F<sub>6</sub>Fr<sub>2</sub>LuRb [Fm-3m] was studied in r²SCAN, where its electron density-of-states effective mass equals 0.42 m_e, its effective DOS N<sub>c</sub> (T = 300 K) equals 6.7e+18 cm^-3, its gap to the next-higher conduction band equals 1.74 eV, its hole effective mass equals 31 m_e and its E(VB) − E(VB−1) equals 0.00 eV.